Formula & Space group & Method & Remark & Result \\
\hline
rhombohedral Sc$_{2}$FeAlO$_{6}$ & R3 & DFT (PBEsol) & - & net magnetic moment per f.u. 5.0 μ_B \\
orthorhombic TiSn$_{9}$O$_{20}$ & Cmmm & r2SCAN meta-GGA & - & magnetic moment 0.00 μB per formula unit \\
MnFeZn2 & Fm-3m & WC & another spin order may be lower & net magnetic moment 5.07 μB per formula unit \\
hexagonal FePd (iron palladium) & P$\bar{6}$m2 & DFT (PBE) & another spin order may be lower & magnetic moment per formula unit 3.22 μB \\